Ca2BiSb2 (Immm) (-2.4% isotropic strain within the (100) plane) was studied in rev-vdW-DF2, where its lowest zone-center optical phonon frequency (negative if imaginary) equals 35.95 cm-1.

Within MACE-MPA-0 (machine-learned potential), EuMg5 (C2/m) (remark: doubtful: it relaxed to a cell whose proportions differ from the given one's by over 8%) is found to have a lowest zone-center optical phonon frequency (negative if imaginary) of 60.20 cm-1.

Within r²SCAN, V2Mn (I4/mmm) (-0.5% isotropic strain within the (110) plane) is found to have a lowest zone-center optical phonon frequency (negative if imaginary) of 232.8 cm-1.

Hf3VCN3 (Pmmm) was studied in GGA-PBEsol, where its lowest zone-center optical phonon frequency (negative if imaginary) equals 95.13 cm-1.